Simulation summary

formula, space group, theory, result
rhombohedral BaSr8As6, "R-3, rhombohedral", r2SCAN+rVV10 shifted to the HSE06 gap, refractive index at long wavelengths 2.75; electronic permittivity 7.55; refractive index at 589 nm 3.62; birefringence at long wavelengths 0.023; birefringence at 589 nm 0.477; onset of direct absorption at 1 per μm 1.74 eV
cubic Ti6IrSb, "Pm-3, cubic", r²SCAN, "electrons per atom (filled shells, Sb 5p) 3.8; band centre from the Fermi level (filled shells, Sb 5p) -4.13 eV"
tetragonal MnRh3Pt12, "P4/mmm, tetragonal", r²SCAN, magnetisation 0.014 T; spin polarisation at Fermi level 3 %
PtB2S4O16, P-1, r2SCAN+rVV10, hole mass (along a) 10 m_e